intermetallic Fe₆CoRh (#123) by r2SCAN => average interband ε₂ between 800 and 2500 nm 37